Simulation summary

r2SCAN+U predicts that Na$_2$Cu$_3$Ge$_4$O$_{12}$ (space group P-1) has a volume of the conventional unit cell (Z = 1) of 255.6 Å³ and a volume per atom of 12.17 Å³.

GGA-PBE gives Sn4S5Se3 (space group R3m) a volume of the conventional unit cell (hexagonal axes) of 930.8 Å³ and a number of formula units Z of 3.

r²SCAN predicts that CuTi$_4$N$_2$S (space group P-6m2) has a volume of the conventional unit cell of 97.84 Å³, a number of atoms in the cell of 8 and a volume per atom of 12.23 Å³.

r2SCAN+rVV10 gives PtNbNBr$_4$ (space group P4) a volume of the conventional unit cell of 188.6 Å³ and a number of atoms in the cell of 7.

GGA-PBEsol gives Gd$_3$YSc$_4$O$_{12}$ (space group Pm) a volume of the conventional unit cell (20 atoms) of 244.7 Å³ and a volume per atom of 12.24 Å³.

SCAN gives defect stannite HgIn$_2$Te$_4$ a volume of the conventional unit cell of 492.0 Å³, a number of atoms in the cell of 14 and a volume per atom of 35.14 Å³.

PW91 predicts that chalcopyrite MgSiN$_2$ has a volume of the conventional unit cell of 174.8 Å³ and a number of atoms in the cell of 16.

LDA predicts that GaAl3As3Sb (space group Cm) has a volume of the conventional unit cell of 380.9 Å³ and a number of formula units Z of 2.

r2SCAN+rVV10 gives Au$_2$SnMoS$_6$ (space group Imm2) a volume of the conventional unit cell of 610.6 Å³ and a number of atoms in the cell of 20.

MACE-MPA-0 (machine-learned potential) gives KLaHfTiO$_6$ (space group F-43m) a volume of the conventional unit cell of 520.3 Å³ and a number of atoms in the cell of 40.

PET-OMat-S (machine-learned potential) gives anti-CdCl2-type Cs$_2$O a volume of the conventional unit cell (hexagonal axes, 9 atoms) of 328.3 Å³.

r²SCAN predicts that NaBa$_2$Sr$_2$Ta$_3$O$_{12}$ (space group Fmmm) has a volume of the conventional unit cell of 1104 Å³, a number of atoms in the cell of 80 and a volume per atom of 13.80 Å³.

HSE gives Mg$_2$SiO$_4$ (space group R-3) a volume of the conventional unit cell (hexagonal axes, Z = 18) of 1571 Å³.

MACE-MPA-0 (machine-learned potential) predicts that HfZr$_3$Se$_8$ (space group I-42m) has a volume of the conventional unit cell of 590.6 Å³ and a number of formula units Z of 2.

SevenNet-l3i5 (machine-learned potential) gives Au$_4$GaPb (space group R3) a volume of the conventional unit cell (hexagonal axes, 18 atoms) of 375.3 Å³ and a volume per atom of 20.85 Å³.

GGA-PBEsol predicts that Li2SiSe3 (space group Cc) has a volume of the conventional unit cell (Z = 4) of 538.5 Å³.

SevenNet-0 (machine-learned potential) gives Ba$_2$ZrTiO$_6$ (space group P4/mmm) a volume of the conventional unit cell of 143.3 Å³ and a number of formula units Z of 1.

r2SCAN+U gives K$_3$V$_3$O$_8$ (space group P-3m1) a volume of the conventional unit cell (14 atoms) of 203.3 Å³ and a volume per atom of 14.52 Å³.

SevenNet-l3i5 (machine-learned potential) gives BaIn$_2$O$_4$ (space group I4$_1$/amd) a volume of the conventional unit cell (28 atoms) of 472.0 Å³.

r²SCAN predicts that LiSc$_2$Nb$_6$O$_{11}$ (space group P-3m1) has a volume of the conventional unit cell of 240.4 Å³ and a number of atoms in the cell of 20.

r²SCAN predicts that Cr$_2$NbWO$_8$ (space group Cm) has a volume of the conventional unit cell of 296.2 Å³ and a number of atoms in the cell of 24.

GGA-PBE gives orthorhombic CsPbCl$_3$ (space group Pnma) a volume of the conventional unit cell of 711.6 Å³ and a number of formula units Z of 4.

SevenNet-l3i5 (machine-learned potential) gives CsRbK$_2$Ca$_4$Sb$_4$ (space group I4mm) a volume of the conventional unit cell of 989.1 Å³ and a number of atoms in the cell of 24.

r²SCAN gives Ta4Ni7Al4 (space group P-43m) a volume of the conventional unit cell of 204.1 Å³ and a number of formula units Z of 1.

r²SCAN gives LiY$_2$CuSe$_4$ (space group Pmc2$_1$) a volume of the conventional unit cell (16 atoms) of 385.3 Å³.

HSE gives Ag$_3$I$_2$ClBr$_6$ (space group C2/m) a volume of the conventional unit cell of 795.1 Å³ and a number of formula units Z of 2.

GGA-PBEsol predicts that RbBrF (space group I4/mmm) has a volume of the conventional unit cell (Z = 4) of 313.9 Å³ and a volume per atom of 26.16 Å³.

HSE06+D3(BJ) predicts that HfPt$_2$S$_3$Se$_3$ (space group P3m1) has a volume of the conventional unit cell (Z = 1) of 175.5 Å³.

BEEF-vdW predicts that MnNi3S4 (space group P-43m) has a volume of the conventional unit cell (Z = 1) of 139.7 Å³.

r2SCAN+U gives Li$_3$FeO$_4$ (space group P2/c) a volume of the conventional unit cell of 130.7 Å³ and a number of atoms in the cell of 16.

GGA-PBEsol gives K$_2$PdH$_3$Br (space group Amm2) a volume of the conventional unit cell (14 atoms) of 255.9 Å³ and a volume per atom of 18.28 Å³.

SevenNet-0+D3(BJ) (machine-learned potential) predicts that Hf2ZrTiS8 (space group P2/m) has a volume of the conventional unit cell (12 atoms) of 247.9 Å³.